compound & space group & functional & result \\
\hline
AgLiK$_{2}$Te$_{2}$ & #72 & r2SCAN+rVV10 & effective mass of holes in the c direction 0.59 mₑ; m$_{h}$* along a 0.69 mₑ; b-axis hole mass m$_{h}$,b 24 mₑ \\
Co$_{2}$Ag$_{5}$F$_{12}$ & #12 & r2SCAN+U & b-axis hole mass m$_{h}$,b 1.6 mₑ; m$_{h}$ at 23° to the (001) plane normal 36 mₑ \\
C$_{4}$H$_{14}$Cl$_{2}$N$_{2}$O$_{6}$Zn & #15 & r2SCAN+rVV10 & hole eff. mass (20° from bc-plane normal) 3.8 mₑ \\
InAcTeO$_{6}$ & #163 & DFT (r2SCAN) & effective hole mass parallel to the ab plane 5.6 mₑ; effective mass of holes in the c direction 3.0 mₑ \\
RuZnLaSrO$_{6}$ & #7 & DFT (r2SCAN) & b-axis hole mass m$_{h}$,b 8.8 mₑ; valence-band hole effective mass at an angle of 12° to a 13 mₑ; m$_{h}$ at 12° to the (001) plane normal 18 mₑ \\
Rb2MnCl4 & I4/mmm & r2SCAN+U+rVV10 & effective hole mass parallel to the ab plane 6.3 mₑ; effective mass of holes in the c direction 4.1 mₑ \\
C4H12Cl4S2Zr & Cc & r2SCAN+rVV10 & hole mass m$_{h}$ at 2 degrees from [101] 5.2 mₑ; b-axis hole mass m$_{h}$,b 10 mₑ; hole mass m$_{h}$ at 19 degrees from [10$\bar{1}$] 18 mₑ \\
NbV3(PO4)6 & P1 & r2SCAN+U & effective mass of holes at 19° to the ac-plane normal 14 mₑ; hole mass m$_{h}$ at 20 degrees from [10$\bar{1}$] 22 mₑ \\